Compound; Space group; Functional; Result
Ni-Fe-Pt compound NiFe8Pt; Cmmm, orthorhombic; PBEsol; "cell volume V (20 atoms) 228.8 Å³; volume per atom 11.44 Å³"
Tl2Pb2FeO6 (thallium lead iron oxide); I4/mmm, tetragonal; PBE; "unit-cell volume 336.1 Å³; number of atoms in the cell 22"
Tl2AgSbSe4; C2, monoclinic; r2SCAN+rVV10; volume of the unit cell (Z = 2) 468.0 Å³
Ba2Ca2Cd2AsPBi2; Cm, monoclinic; MACE-MPA-0+D3(BJ) (machine-learned potential); unit-cell volume (20 atoms) 601.8 Å³
Ti-Nb-Mo-Ni compound TiNb3MoNi; I4/mmm, tetragonal; r2SCAN+rVV10; unit cell volume (24 atoms) 383.6 Å³
Sr2GdCu2IrO8; P4/mmm, tetragonal; r2SCAN; "volume of the conventional unit cell 171.2 Å³; number of atoms in the cell 14"
GeSi4; I-4m2; GFN1-xTB (tight binding); "unit cell volume 448.5 Å³; number of formula units Z 4; volume per atom 22.43 Å³"
NaRhS2 (sodium rhodium sulfide); P-3m1, trigonal; HSE06; "cell volume 70.76 Å³; number of formula units Z 1"
NaCr2Cl6 (sodium chromium chloride); C2/m, monoclinic; r2SCAN+U; "conventional cell volume 417.4 Å³; number of formula units Z 2"
Ba3ZnS4; R-3c; SG4; "volume of the unit cell (hexagonal axes) 1339 Å³; number of formula units Z 6"
Rb2FeAuCl6 (rubidium iron gold chloride); I4/mmm, tetragonal; r2SCAN+U+rVV10; "cell volume 520.4 Å³; number of atoms in the cell 20; volume per atom 26.02 Å³"
Lu-In-Al compound Lu2InAl2; P4/mbm, tetragonal; r2SCAN; "cell volume V 221.4 Å³; number of atoms in the cell 10"